First-principles data

| Formula | Space group | Functional | Result |
|---|---|---|---|
| Eu₃Si₂Se₆ | C2/m | r²SCAN+rVV10 | V/N 29.5 Å^3/atom |
| Ti₃AlC | Pm3̄m | DFT-r2SCAN | ΔEf -0.70 eV/atom |